Q: What does a learned potential (on structures that it relaxed and DFT didn't) give for bixbyite alumina (ion: O, by: vacancy, directions: 1)?
A: The Em(V_O) along the lowest-barrier path (MLIP) is 0.69 eV.